Simulation summary

La2OSeF2 (P6_3/m, #176), at 300 K by r2SCAN → lattice thermal conductivity (a) 1.6 W/(m K), lattice thermal conductivity (b) 1.6 W/(m K), lattice thermal conductivity (c) 5.7 W/(m K)
amorphous Zr36Hf26Nb23Al15 oxide by r2SCAN+rVV10 (remark: a learned potential made the glass) → density 6.09 g/cm³
zirconium titanium silicide ZrTi2Si2 (P4/mbm, #127), -3% uniaxial strain along [001] by PET-OMat-S (machine-learned potential) → volume 16.1 Å³ per atom
intermetallic Hf2Pt3Cu3 (Pmmm, #47) by r2SCAN → density of states within about 0.2 eV of the Fermi level 0.645 states/eV per atom
scandium germanide Sc5Ge4 (Pnma, #62) by r2SCAN → rms displacement at 298 K (Sc, a) 0.089 Å, rms displacement at 298 K (Sc, b) 0.084 Å, rms displacement at 298 K (Sc, c) 0.083 Å, rms displacement at 298 K (Ge, a) 0.086 Å, rms displacement at 298 K (Ge, b) 0.080 Å, rms displacement at 298 K (Ge, c) 0.083 Å
Tl2YNpSe4 (P2/m) by r2SCAN+rVV10 → magnetic moment 0.00 μB per atom
intermetallic ZrNbMn3Ga (P-3m1, #164), double counting: fixed, bands: r2scan, kelvin: 600 by r2SCAN+DMFT at 600 K with a fixed double counting → magnetic ions' share of the states at the poorer edge of the gap by DMFT, taken as 0 if there is no gap or a wide band sets it 0.00 %
strontium manganese arsenide SrMnAs2 (P4/nmm, #129) by r2SCAN → density 5.24 g/cm³